CsCaClBr₂ [Cmcm, #63] by PET-MAD-S 1.6 (machine-learned potential) => compression modulus 21 GPa
BaSi₆ [Cmcm, #63] by r²SCAN => ħω_ph at 50% of cumulative ρ(77 K) 11 meV
chalcopyrite MnGeP₂ by OFR2 (remark: in its own antiferromagnetic order) => net spin moment 0.00 μB/atom
Ca2LaNbO6 [R3] by MACE-MPA-0 (machine-learned potential) => polycrystalline shear modulus in the Voigt-Reuss-Hill approximation 46.44 GPa, aggregate Young's modulus Y (VRH) 122.1 GPa, C11 195.3 GPa, C12 92.96 GPa, C13 70.82 GPa, C33 146.4 GPa
TiMo₃Te₈ [P-6m2, #187], neutral interstitial titanium (Tiᵢ), 36-atom simulation cell by HSE12s => N(E) within ~0.4 eV of EF 0.137 states/eV per atom
a-O₀.₇₁₄₃Ta₀.₂₈₅₇, lanthanum dopant on a tantalum site (La_Ta), mean across sites by HSE (remark: this method missed its lab check; a learned potential made the glass; only 2 of 6 sites gave a value) => ε_vert(-2→-1) − E_VBM 0.33 eV, vertical charge transition level below the CBM, charge -2 to -1 4.64 eV
In₇AlAs₈ [F-43m, #216] by r2SCAN+rVV10 (remark: without LO-TO splitting) => highest optical phonon frequency at Γ 322 cm⁻¹
CaYPdPt [Amm2, #38] by r²SCAN => density of electronic states at εF 0.42 per eV per atom
PdAlTe₄ [C2/m, #12] by r²SCAN => shortest bond length from Te to its first coordination sphere 2.696 angstrom, longest center-to-vertex distance in the Te coordination polyhedron 2.779 angstrom
La₂MgAu₃Al₄ [P-4m2, #115] by r²SCAN => density of electronic states at εF 0.47 per eV per atom
CaMn2As2 [P-3m1] by GGA-PBEsol (remark: not the ground state) => net spin moment 0.87 μB/atom
Bi₂(SeO₃)₂(SeO₄) [C2/c, #15], selenium vacancy (V_Se), 8f site at (0.13, 0.43, 0.47) by HSE (remark: further charges may be stable) => trap level Et − Ev (2+/+) 0.06 eV, trap depth Ec − Et (2+/+) 4.93 eV